crystal & space group & method & cell volume V (4 atoms) [Å³] & volume per atom [Å³] \\
\hline
Ni2NBr & P3m1 & revPBE & 60.21 & 15.05 \\